1. NaNdS2 (No. 166), n-type carriers: HSE06 Seebeck coefficient at 300 K (doping 1e+18 per cm³) -525 μV/K, Seebeck coefficient at 300 K (doping 1e+19 per cm³) -329 μV/K, Seebeck coefficient at 300 K (doping 1e+20 per cm³) -148 μV/K, Seebeck coefficient at 300 K (doping 1e+21 per cm³) -40 μV/K
2. orthorhombic silver aluminate, hole-type charge carriers: HSE06 + SOC Seebeck coefficient at 300 K (doping 1e+18 per cm³) 680 μV/K, Seebeck coefficient at 300 K (doping 1e+19 per cm³) 483 μV/K, Seebeck coefficient at 300 K (doping 1e+20 per cm³) 291 μV/K, Seebeck coefficient at 300 K (doping 1e+21 per cm³) 130 μV/K
3. Ba3GeO4 (No. 31), n-type carriers: HSE06 + SOC Seebeck coefficient at 300 K (doping 1e+18 per cm³) -586 μV/K, Seebeck coefficient at 300 K (doping 1e+19 per cm³) -390 μV/K, Seebeck coefficient at 300 K (doping 1e+20 per cm³) -206 μV/K, Seebeck coefficient at 300 K (doping 1e+21 per cm³) -83 μV/K
4. Ba5As2O2 (No. 46), n-type carriers: r²SCAN + SOC Seebeck coefficient at 300 K (doping 1e+18 per cm³) -361 μV/K, Seebeck coefficient at 300 K (doping 1e+19 per cm³) -178 μV/K, Seebeck coefficient at 300 K (doping 1e+20 per cm³) -70 μV/K, Seebeck coefficient at 300 K (doping 1e+21 per cm³) -32 μV/K
5. α-gallium fluoride, hole-type charge carriers: r²SCAN + SOC (remark: The holes are so heavy that they may hop rather than move in bands, which the calculation assumes) Seebeck coefficient at 300 K (doping 1e+18 per cm³) 860 μV/K, Seebeck coefficient at 300 K (doping 1e+19 per cm³) 661 μV/K, Seebeck coefficient at 300 K (doping 1e+20 per cm³) 463 μV/K, Seebeck coefficient at 300 K (doping 1e+21 per cm³) 267 μV/K
6. 2H-WS2 (P63/mmc), holes: r²SCAN + SOC (remark: The undoped crystal's own electrons and holes change the coefficient by 10 μV/K or more up to 10¹⁸ per cm³ at 900 K, and the second set's often at heavier doping and lower temperature too. Those values hang on the gap, and on giving electrons and holes the same relaxation time. r2SCAN usually makes a gap too narrow. HSE06 gives these bands a gap of 1.51 eV) Seebeck coefficient at 300 K (doping 1e+18 per cm³) 436 μV/K, Seebeck coefficient at 300 K (doping 1e+19 per cm³) 241 μV/K, Seebeck coefficient at 300 K (doping 1e+20 per cm³) 86 μV/K, Seebeck coefficient at 300 K (doping 1e+21 per cm³) 32 μV/K
7. BiSbTe (No. 62), n-type carriers: HSE06 + SOC Seebeck coefficient at 300 K (doping 1e+18 per cm³) -19 μV/K, Seebeck coefficient at 300 K (doping 1e+19 per cm³) -32 μV/K, Seebeck coefficient at 300 K (doping 1e+20 per cm³) -85 μV/K, Seebeck coefficient at 300 K (doping 1e+21 per cm³) -31 μV/K
8. BaMg2(AsO4)2 (R-3), electrons: r²SCAN + SOC Seebeck coefficient at 300 K (doping 1e+18 per cm³) -391 μV/K, Seebeck coefficient at 300 K (doping 1e+19 per cm³) -202 μV/K, Seebeck coefficient at 300 K (doping 1e+20 per cm³) -63 μV/K
9. ordered InAs0.25P0.75 (No. 38), n-type carriers: r²SCAN + SOC Seebeck coefficient at 300 K (doping 1e+18 per cm³) -157 μV/K, Seebeck coefficient at 300 K (doping 1e+19 per cm³) -49 μV/K
10. ThTi2O6 (C2/c), holes: HSE06 + SOC Seebeck coefficient at 300 K (doping 1e+18 per cm³) 732 μV/K, Seebeck coefficient at 300 K (doping 1e+19 per cm³) 534 μV/K, Seebeck coefficient at 300 K (doping 1e+20 per cm³) 338 μV/K, Seebeck coefficient at 300 K (doping 1e+21 per cm³) 154 μV/K
11. Sr3Se2S (No. 164), n-type carriers: HSE06 + SOC Seebeck coefficient at 300 K (doping 1e+18 per cm³) -489 μV/K, Seebeck coefficient at 300 K (doping 1e+19 per cm³) -293 μV/K, Seebeck coefficient at 300 K (doping 1e+20 per cm³) -120 μV/K, Seebeck coefficient at 300 K (doping 1e+21 per cm³) -30 μV/K
12. GaTaF6 (Fm-3m), electrons: r²SCAN + SOC (remark: The electrons are so heavy that they may hop rather than move in bands, which the calculation assumes) Seebeck coefficient at 300 K (doping 1e+18 per cm³) -781 μV/K, Seebeck coefficient at 300 K (doping 1e+19 per cm³) -583 μV/K, Seebeck coefficient at 300 K (doping 1e+20 per cm³) -384 μV/K, Seebeck coefficient at 300 K (doping 1e+21 per cm³) -187 μV/K
13. ZnSc2Se4 spinel, hole-type charge carriers: HSE06 + SOC Seebeck coefficient at 300 K (doping 1e+18 per cm³) 470 μV/K, Seebeck coefficient at 300 K (doping 1e+19 per cm³) 276 μV/K, Seebeck coefficient at 300 K (doping 1e+20 per cm³) 108 μV/K, Seebeck coefficient at 300 K (doping 1e+21 per cm³) 30 μV/K
14. tantalum dioxide (No. 88), n-type carriers: r²SCAN + SOC (remark: The undoped crystal's own electrons and holes change the coefficient by 10 μV/K or more up to 10¹⁹ per cm³ at 600 K and up to 10²⁰ at 900 K, and the second set's often at heavier doping and lower temperature too. Those values hang on the gap, and on giving electrons and holes the same relaxation time. r2SCAN usually makes a gap too narrow. HSE06 gives these bands a gap of 1.32 eV) Seebeck coefficient at 300 K (doping 1e+18 per cm³) -714 μV/K, Seebeck coefficient at 300 K (doping 1e+19 per cm³) -515 μV/K, Seebeck coefficient at 300 K (doping 1e+20 per cm³) -319 μV/K, Seebeck coefficient at 300 K (doping 1e+21 per cm³) -137 μV/K
15. akimotoite (MgSiO3) (R-3), electrons: r²SCAN + SOC Seebeck coefficient at 300 K (doping 1e+18 per cm³) -378 μV/K, Seebeck coefficient at 300 K (doping 1e+19 per cm³) -189 μV/K, Seebeck coefficient at 300 K (doping 1e+20 per cm³) -57 μV/K
16. AuAsS (No. 29), n-type carriers: HSE06 + SOC Seebeck coefficient at 300 K (doping 1e+18 per cm³) -431 μV/K, Seebeck coefficient at 300 K (doping 1e+19 per cm³) -238 μV/K, Seebeck coefficient at 300 K (doping 1e+20 per cm³) -90 μV/K, Seebeck coefficient at 300 K (doping 1e+21 per cm³) -34 μV/K
17. CaIn2 (No. 194), n-type carriers: r²SCAN + SOC (remark: The undoped crystal's own electrons and holes change the coefficient by 10 μV/K or more up to 10²¹ per cm³ at 300 K, up to 10²¹ at 600 K and up to 10²¹ at 900 K, and the second set's often at heavier doping and lower temperature too. Those values hang on the overlap, and on giving electrons and holes the same relaxation time. r2SCAN can close a real gap. HSE06 gives these bands no gap) Seebeck coefficient at 300 K (doping 1e+18 per cm³) -14 μV/K, Seebeck coefficient at 300 K (doping 1e+19 per cm³) -14 μV/K, Seebeck coefficient at 300 K (doping 1e+20 per cm³) -16 μV/K, Seebeck coefficient at 300 K (doping 1e+21 per cm³) -22 μV/K
18. CuAu-ordered copper indium telluride, n-type carriers: HSE06 + SOC Seebeck coefficient at 300 K (doping 1e+18 per cm³) -313 μV/K, Seebeck coefficient at 300 K (doping 1e+19 per cm³) -154 μV/K, Seebeck coefficient at 300 K (doping 1e+20 per cm³) -49 μV/K
19. BaGeTeO6 (No. 149), hole-type charge carriers: r²SCAN + SOC Seebeck coefficient at 300 K (doping 1e+18 per cm³) 786 μV/K, Seebeck coefficient at 300 K (doping 1e+19 per cm³) 588 μV/K, Seebeck coefficient at 300 K (doping 1e+20 per cm³) 390 μV/K, Seebeck coefficient at 300 K (doping 1e+21 per cm³) 195 μV/K
20. alpha-lanthanum disulfide (No. 14), hole-type charge carriers: HSE06 + SOC Seebeck coefficient at 300 K (doping 1e+18 per cm³) 584 μV/K, Seebeck coefficient at 300 K (doping 1e+19 per cm³) 387 μV/K, Seebeck coefficient at 300 K (doping 1e+20 per cm³) 196 μV/K, Seebeck coefficient at 300 K (doping 1e+21 per cm³) 39 μV/K
21. Cu6TaNbS8 (No. 115), hole-type charge carriers: HSE06 + SOC Seebeck coefficient at 300 K (doping 1e+18 per cm³) 576 μV/K, Seebeck coefficient at 300 K (doping 1e+19 per cm³) 381 μV/K, Seebeck coefficient at 300 K (doping 1e+20 per cm³) 205 μV/K, Seebeck coefficient at 300 K (doping 1e+21 per cm³) 76 μV/K
22. SrZnO2 (Pna21), holes: r²SCAN + SOC (remark: The holes are so heavy that they may hop rather than move in bands, which the calculation assumes) Seebeck coefficient at 300 K (doping 1e+18 per cm³) 799 μV/K, Seebeck coefficient at 300 K (doping 1e+19 per cm³) 600 μV/K, Seebeck coefficient at 300 K (doping 1e+20 per cm³) 402 μV/K, Seebeck coefficient at 300 K (doping 1e+21 per cm³) 209 μV/K
23. tetragonal YOF (P4/nmm), holes: r²SCAN + SOC Seebeck coefficient at 300 K (doping 1e+18 per cm³) 773 μV/K, Seebeck coefficient at 300 K (doping 1e+19 per cm³) 575 μV/K, Seebeck coefficient at 300 K (doping 1e+20 per cm³) 377 μV/K, Seebeck coefficient at 300 K (doping 1e+21 per cm³) 185 μV/K
24. SrGaAs (No. 62), hole-type charge carriers: r²SCAN + SOC (remark: The undoped crystal's own electrons and holes change the coefficient by 10 μV/K or more up to 10²⁰ per cm³ at 300 K, up to 10²⁰ at 600 K and up to 10²⁰ at 900 K, and the second set's often at heavier doping and lower temperature too. Those values hang on the overlap, and on giving electrons and holes the same relaxation time. r2SCAN can close a real gap. HSE06 gives these bands no gap) Seebeck coefficient at 300 K (doping 1e+18 per cm³) 37 μV/K, Seebeck coefficient at 300 K (doping 1e+19 per cm³) 40 μV/K, Seebeck coefficient at 300 K (doping 1e+20 per cm³) 50 μV/K, Seebeck coefficient at 300 K (doping 1e+21 per cm³) 13 μV/K
25. SrZn2P2 (No. 164), n-type carriers: HSE06 + SOC Seebeck coefficient at 300 K (doping 1e+18 per cm³) -520 μV/K, Seebeck coefficient at 300 K (doping 1e+19 per cm³) -323 μV/K, Seebeck coefficient at 300 K (doping 1e+20 per cm³) -145 μV/K, Seebeck coefficient at 300 K (doping 1e+21 per cm³) -45 μV/K
26. Sr8PtSi2O14 (C2), holes: HSE06 + SOC (remark: The holes are so heavy that they may hop rather than move in bands, which the calculation assumes) Seebeck coefficient at 300 K (doping 1e+18 per cm³) 731 μV/K, Seebeck coefficient at 300 K (doping 1e+19 per cm³) 532 μV/K, Seebeck coefficient at 300 K (doping 1e+20 per cm³) 333 μV/K, Seebeck coefficient at 300 K (doping 1e+21 per cm³) 121 μV/K
27. iridium(III) selenide (No. 167), hole-type charge carriers: HSE06 + SOC Seebeck coefficient at 300 K (doping 1e+18 per cm³) 365 μV/K, Seebeck coefficient at 300 K (doping 1e+19 per cm³) 185 μV/K, Seebeck coefficient at 300 K (doping 1e+20 per cm³) 99 μV/K, Seebeck coefficient at 300 K (doping 1e+21 per cm³) 62 μV/K
28. YAuGe (No. 186), n-type carriers: HSE06 + SOC Seebeck coefficient at 300 K (doping 1e+18 per cm³) -31 μV/K, Seebeck coefficient at 300 K (doping 1e+19 per cm³) -32 μV/K, Seebeck coefficient at 300 K (doping 1e+20 per cm³) -44 μV/K, Seebeck coefficient at 300 K (doping 1e+21 per cm³) -54 μV/K
29. CeMg2Si2-type BaPd2As2, n-type carriers: r²SCAN + SOC (remark: The undoped crystal's own electrons and holes change the coefficient by 10 μV/K or more up to 10²¹ per cm³ at 300 K, up to 10²¹ at 600 K and up to 10²¹ at 900 K, and the second set's often at heavier doping and lower temperature too. Those values hang on the overlap, and on giving electrons and holes the same relaxation time. r2SCAN can close a real gap) Seebeck coefficient at 300 K (doping 1e+18 per cm³) -8 μV/K, Seebeck coefficient at 300 K (doping 1e+19 per cm³) -8 μV/K, Seebeck coefficient at 300 K (doping 1e+20 per cm³) -7 μV/K, Seebeck coefficient at 300 K (doping 1e+21 per cm³) -3 μV/K
30. YAlS3 (No. 62), hole-type charge carriers: r²SCAN + SOC Seebeck coefficient at 300 K (doping 1e+18 per cm³) 486 μV/K, Seebeck coefficient at 300 K (doping 1e+19 per cm³) 293 μV/K, Seebeck coefficient at 300 K (doping 1e+20 per cm³) 136 μV/K, Seebeck coefficient at 300 K (doping 1e+21 per cm³) 51 μV/K
31. NaMgH3 (Pnma), electrons: r²SCAN + SOC Seebeck coefficient at 300 K (doping 1e+18 per cm³) -435 μV/K, Seebeck coefficient at 300 K (doping 1e+19 per cm³) -250 μV/K, Seebeck coefficient at 300 K (doping 1e+20 per cm³) -114 μV/K, Seebeck coefficient at 300 K (doping 1e+21 per cm³) -60 μV/K
32. BaDy2PdO5 (No. 127), hole-type charge carriers: r²SCAN + SOC Seebeck coefficient at 300 K (doping 1e+18 per cm³) 755 μV/K, Seebeck coefficient at 300 K (doping 1e+19 per cm³) 557 μV/K, Seebeck coefficient at 300 K (doping 1e+20 per cm³) 362 μV/K, Seebeck coefficient at 300 K (doping 1e+21 per cm³) 184 μV/K